According to r²SCAN+rVV10, SrAu$_{3}$Sb [Cmcm] has an energy above the convex hull of 78 meV atom⁻¹, a cohesion energy of 3.76 eV atom⁻¹, a density of states at the Fermi level of 0.35 per eV per atom, a Sommerfeld parameter γ from the bare DOS at E$_{F}$ of 4.10 mJ/(mol K²), a ρ$_{calc}$ of 11.12 g/cc and a formation energy with SOC of -0.523 eV atom⁻¹.

According to r²SCAN, TbPdGe2 [Immm] has an energy above the convex hull of 3 meV atom⁻¹, a density of states at the Fermi level of 0.33 per eV per atom, a Sommerfeld parameter γ from the bare DOS at E$_{F}$ of 3.08 mJ/(mol K²) and a ρ$_{calc}$ of 8.83 g/cc.